Computed values

r2SCAN run on PrBe13 in Fm-3c, #226 finished: formation energy relative to the convex hull = 0.0 meV per atom, electronic density of states at the Fermi level N(EF) = 0.19 per eV per atom, γ_band = 6.2 mJ/(mol K²), calculated density = 3.10 g cm⁻³; vs measured: density 3.076 g/cm³ (X-ray density)
r2SCAN+U, quasi-harmonic to first order, at constant pressure, with the electrons' part, if any run on Mg2MnWO6 in R3, #146 finished: Cp(300 K) from r2SCAN+U = 191 J/(mol K)
r2SCAN, quasi-harmonic to first order, at constant pressure, with the electrons' part, if any run on zircon-type HfSiO4 finished: CP (r²SCAN, T = 300 K) = 100.2 J/(mol K)
r2SCAN run on Hf2Cu3Ag in P4mm, #99 finished: formation energy relative to the convex hull = 92 meV per atom, cohesive energy = 4.61 eV atom⁻¹, electronic density of states at the Fermi level N(EF) = 0.33 per eV per atom, γ_band = 4.68 mJ/(mol K²), calculated density = 11.5 g cm⁻³, DFT+SOC formation energy = -0.068 eV atom⁻¹